Simulation summary

Ga₃Mn₅ [I4/mcm] by r²SCAN → V/N 14.9 Å³ per atom
Sc2ZrIn [P4/mmm] by r²SCAN → V/N 23.1 Å³ per atom
Cu₂Mg₂Sr [I4/mmm] by PBEsol → V/N 21.5 Å³ per atom
HfNa₂KF₈ [P2/m] by r²SCAN → V/N 15.4 Å³ per atom